Calculated properties

We ran Meep, on r²SCAN on Ta6Nb4O7 in P4/mmm and found that its dense-line contrast of the mask is 94.5 % and its mask's best-focus shift between two pitches is 6.9 nm.
When Fe2Pd5 in C2/c is calculated with Meep, on r²SCAN, the dense-line contrast of the mask is 93.8 % and the mask's best-focus shift between two pitches is 14.0 nm.